First-principles data

Rh2CuGa (Fm-3m, #225) by DFT-r2SCAN => unit cell volume 209.1 Å³, number of atoms in the cell 16, volume per atom 13.07 Å³
Mg2Cd2SeS3 (Imm2, #44) by DFT-r2SCAN => unit cell volume 316.5 Å³, number of atoms in the cell 16
NaPdPSe4 (I4/mcm) by DFT-PBEsol => unit cell volume 722.8 Å³, number of atoms in the cell 28
Ho5Pr3CoCd3 (P6_3mc, #186) by DFT-PBE => unit cell volume 671.3 Å³, number of formula units Z 2, volume per atom 27.97 Å³
RbLi6Ni2N3 (R-3m) by DFT-r2SCAN => unit cell volume (hexagonal axes) 429.8 Å³, number of atoms in the cell 36, volume per atom 11.94 Å³
Sr10GaGe5 (I422, #97) by DFT-r2SCAN => unit cell volume 1069 Å³, number of formula units Z 2, volume per atom 33.41 Å³
BaPbTi2O6 (Amm2, #38) by PBEsol+U (remark: doubtful) => unit cell volume (20 atoms) 251.3 Å³
Rb2TaCl6 (Fm-3m, #225) by PET-OMat-S (machine-learned potential) => unit cell volume (36 atoms) 1096 Å³, volume per atom 30.44 Å³
CsCl-type ScAl by DFT-PBEsol => unit cell volume 37.46 Å³, number of formula units Z 1
MgSc2Se (R-3m, #166) by vdW-DF => unit cell volume (hexagonal axes, Z = 3) 289.6 Å³
La4Ac2B2N7 (C2/m, #12) by DFT (LDA) => unit cell volume 466.8 Å³, number of atoms in the cell 30
Ca3Ag3Zn8 (Immm, #71) by DFT-r2SCAN => unit cell volume 528.1 Å³, number of formula units Z 2